First-principles data

| Formula | Symmetry | Theory | Remark | Result |
|---|---|---|---|---|
| Zr3BeB5 | Cmcm | r²SCAN | - | unit-cell volume (Z = 4) 385.9 Å³ |
| TaHf2NbGe4 | Pmmm | GGA-PBEsol | - | unit cell volume 138.1 Å³; number of formula units Z 1; volume per atom 17.27 Å³ |
| TaCrAl6 | P4/mmm | LDA | - | unit cell volume (Z = 1) 115.7 Å³ |
| AgCdI3 | Cc | HSE | - | unit cell volume 826.8 Å³; number of formula units Z 4 |
| TaNb2Mn | Immm | GGA-PBEsol | - | unit cell volume (8 atoms) 125.8 Å³ |
| CaMgB4C4 | P4/nbm | r2SCAN+rVV10 | - | unit cell volume 195.0 Å³; number of formula units Z 2 |
| CuSn4 | Ccce | PET-MAD-S 1.6 (machine-learned potential) | doubtful | cell volume V (Z = 4) 498.7 Å³ |
| Zr4Ti4Re | R3 | r²SCAN | - | volume of the conventional unit cell (hexagonal axes, 27 atoms) 528.1 Å³ |
| Cs2RbGaO3 | C2/m | r²SCAN | - | cell volume V 626.9 Å³; number of atoms in the cell 28 |
| W13Mn3 | Amm2 | r²SCAN | - | unit cell volume (Z = 2) 491.2 Å³ |
| Y2ScZrP4 | P2/m | r²SCAN | - | unit-cell volume (Z = 1) 164.6 Å³ |
| Cr2SnBi | P-6m2 | r2SCAN+rVV10 | - | unit cell volume 87.68 Å³; number of atoms in the cell 4 |
| Y2Sc2AlN5 | R3m | PET-OMat-S (machine-learned potential) | - | volume of the unit cell (hexagonal axes) 364.9 Å³; number of formula units Z 3 |
| ZnPbSn2S2Se2 | P2/m | optB88-vdW | - | conventional cell volume (8 atoms) 202.2 Å³; volume per atom 25.27 Å³ |
| HfGeN2O | I4mm | B3PW91 | - | cell volume 151.8 Å³; number of formula units Z 2 |
| Mg2Hg4Te5Se | Cm | r²SCAN | - | unit cell volume 807.7 Å³; number of atoms in the cell 24; volume per atom 33.66 Å³ |
| YTi2N3 | I4/mmm | HSE | - | volume of the unit cell 133.2 Å³; number of atoms in the cell 12 |
| Y4SeTe5 | C2/m | r²SCAN | - | unit cell volume 682.7 Å³; number of formula units Z 2 |
| Ta5As4 | I4/m | r2SCAN+rVV10 | - | unit cell volume 329.6 Å³; number of formula units Z 2; volume per atom 18.31 Å³ |
| cubic SnTe | - | r²SCAN | - | cell volume 257.0 Å³; number of atoms in the cell 8 |
| RaGaAs | P3m1 | GGA-PBEsol | - | cell volume (3 atoms) 88.05 Å³; volume per atom 29.35 Å³ |
| TaMo3 | Cmmm | GGA-PBEsol | - | cell volume V 126.9 Å³; number of formula units Z 2 |
| SrV3NSe4 | C2/m | r²SCAN | - | volume of the unit cell 367.6 Å³; number of atoms in the cell 18 |
| MnCo8Pt2Pd | Amm2 | r²SCAN | - | cell volume V 297.3 Å³; number of atoms in the cell 24; volume per atom 12.39 Å³ |